Compound	Space group	Theory	Result
brownmillerite-type Cr2Ca2O5	-	r2SCAN+U	average self-force constant of Ca 120 N/m; average self-force constant of Cr 376 N/m; average self-force constant of O 194 N/m
CuSr2O2Cl2	I4/mmm	DFT-r2SCAN	average self-force constant of Sr 105 N/m; average self-force constant of Cu 191 N/m; average self-force constant of O 130 N/m; average self-force constant of Cl 56 N/m
K4Na2TeO6	P21/c	DFT-r2SCAN	average self-force constant of K 54 N/m; average self-force constant of Na 72 N/m; average self-force constant of Te 668 N/m; average self-force constant of O 164 N/m
LiCo5S8	F-43m	DFT-r2SCAN	average self-force constant of Li 71 N/m; average self-force constant of Co 203 N/m; average self-force constant of S 166 N/m
NiP2O6	C2/c	r2SCAN+U	average self-force constant of Ni 204 N/m; average self-force constant of P 1015 N/m; average self-force constant of O 398 N/m
Sn2CoO5	Cmcm	r2SCAN+U	average self-force constant of Co 178 N/m; average self-force constant of Sn 420 N/m; average self-force constant of O 225 N/m
AlNa3As2	Ibam	DFT-r2SCAN	average self-force constant of Na 32 N/m; average self-force constant of Al 131 N/m; average self-force constant of As 101 N/m
Pt2Ca2Ge	C2/c	DFT-r2SCAN	average self-force constant of Ca 70 N/m; average self-force constant of Pt 121 N/m; average self-force constant of Ge 113 N/m